| formula | symmetry | system | functional | longitudinal elastic stiffness given to AMSET [GPa] |
|---|---|---|---|---|
| MoRbSbO6 | Ima2, No. 46 | - | strained cells' stresses (r2SCAN) | 165 |
| Cu3Au3Ta2Te8 | R3m | temperature: 600, bands: hse06, carriers: holes, doping: 19 | strained cells' stresses (r2SCAN+rVV10) | 63 |
| RhPTe | P213 | temperature: 600, bands: hse06, carriers: electrons, doping: 21 | strained cells' stresses (r2SCAN) | 267 |
| CuSrAs | P6_3/mmc, No. 194 | - | strained cells' stresses (r2SCAN) | 126 |
| zircon VScO4 | - | - | strained cells' stresses (r2SCAN) | 227 |